Computed values

formula; space group; theory; result
monoclinic CdPbSrO2Br2; Cm; r²SCAN+rVV10; computed band gap 3.20 eV
tetragonal PbO2; I4_1/amd; DFT-r2SCAN; mean electron effective mass 0.21 electron masses